Computed values

HgNO2 (P21/c) was studied in r2SCAN+rVV10, where its principal EFG component V_zz at the N site equals -11.5 ×10²¹ V/m², its EFG asymmetry parameter η at the N site equals 0.31, its magnitude of the N quadrupole coupling constant equals 5.70 MHz and its maximum nitrogen nuclear quadrupole resonance (NQR) frequency equals 4.71 MHz.
orthorhombic YAlS₃ (Pnma) was studied in r2SCAN, where its E_hull equals 46 meV per atom, its cohesive energy (E_coh) equals 5.11 eV/atom and its density equals 3.66 g/cm^3.
TiNbTaN3 (Cm) was studied in PET-OMAD-S (machine-learned potential) (remark: without LO-TO splitting), where its highest phonon wavenumber at q = 0 (without LO–TO splitting) equals 602 cm^-1.
monoclinic Ba₂LaPaO₆ (P2₁/c) was studied in r2SCAN, where its electron effective mass at 16° from the normal to the bc plane equals 21 m0.
trigonal InSiAsO₆ (P312) was studied in r2SCAN, where its formation enthalpy equals -2.05 eV/atom.
rhombohedral ZrSnS₂ (R-3m) was studied in r2SCAN, where its plasma frequency equals 5.09 eV, its root mean square (RMS) electron velocity on the Fermi surface equals 6.91 ×10⁵ m/s, its ρ·λ equals 14.2 ×10⁻¹⁶ Ω m², its ω_p,min equals 3.50 eV, its maximum plasma frequency equals 5.72 eV and its best-axis ρλ equals 11.7 ×10⁻¹⁶ Ω m².
Within r2SCAN, monoclinic Nb₂O₅ (C2) is found to have a maximum electronic contribution to the Pockels coefficient of 1.26 pm/V.
triclinic Ga₂In₂TeS₃Se₂ (P1) was studied in WC, where its reciprocal of the direction-averaged inverse hole effective mass equals 1.221 m0.